Computed values

Ni$_{2}$V$_{8}$O$_{15}$ [C2/c, monoclinic] was studied in r2SCAN+U, where its formation energy from the elements equals -2.29 eV atom⁻¹.
Within DFT-r2SCAN, Ti$_{6}$VBi$_{2}$ [P$\bar{6}$2m, hexagonal] is found to have a formation energy from the elements of -0.12 eV atom⁻¹.
Within MACE-MPA-0 (machine-learned potential), CuZn$_{2}$Ge [P6$_{3}$/mmc, hexagonal] is found to have a formation energy from the elements of 0.08 eV atom⁻¹.
Sn$_{3}$SbO$_{4}$F$_{3}$ [R3, rhombohedral] was studied in SevenNet-l3i5 (machine-learned potential), where its formation energy from the elements equals -1.69 eV atom⁻¹.
ScBi$_{3}$Sb$_{2}$Te$_{9}$ [P3m1, trigonal] was studied in rev-vdW-DF2, where its formation energy from the elements equals -0.35 eV atom⁻¹.
Fe-langasite Ba$_{3}$Fe$_{3}$TaSi$_{2}$O$_{14}$ was studied in r2SCAN+U, where its formation energy from the elements equals -2.82 eV atom⁻¹.
Within r2SCAN+rVV10, NaBaAs [P$\bar{6}$2m, hexagonal] is found to have a formation energy from the elements of -1.08 eV atom⁻¹.
Within DFT-r2SCAN, BaPd$_{2}$Ge$_{2}$ [Cmcm, orthorhombic] is found to have a formation energy from the elements of -0.72 eV atom⁻¹.
Within LAK, ordered W$_{0.5}$Mo$_{0.5}$Ru [I4/mmm, tetragonal] is found to have a formation energy from the elements of 0.10 eV atom⁻¹.
Within DFT-r2SCAN, Ca$_{2}$Te$_{3}$O$_{8}$ [C2/c, monoclinic] is found to have a formation energy from the elements of -1.89 eV atom⁻¹.
Within DFT-PBEsol, La$_{7}$In [Fm$\bar{3}$m, cubic] is found to have a formation energy from the elements of -0.14 eV atom⁻¹.
YPdCuSi$_{2}$ [I$\bar{4}$m2, tetragonal] was studied in DFT-r2SCAN, where its formation energy from the elements equals -0.81 eV atom⁻¹.
Within DFT-r2SCAN, Sr2Au7Zn [P-4m2] is found to have a formation energy from the elements of -0.50 eV atom⁻¹.
Within DFT-r2SCAN, Zr$_{2}$VSi [P4/nmm, tetragonal] is found to have a formation energy from the elements of -0.57 eV atom⁻¹.
Within r2SCAN+rVV10, UI3Cl [C2/m, monoclinic] is found to have a formation energy from the elements of -1.33 eV atom⁻¹.
Within DFT-r2SCAN, Na$_{2}$MgH$_{4}$ [I4$_{1}$/acd, tetragonal] is found to have a formation energy from the elements of -0.29 eV atom⁻¹.